Li2Bi(CO3)(PO4) (P2_1) was studied in DFT (r2SCAN), where its effective mass of holes in the b direction equals 0.56 m_e and its m_h at 4° to [001] equals 5.4 m_e.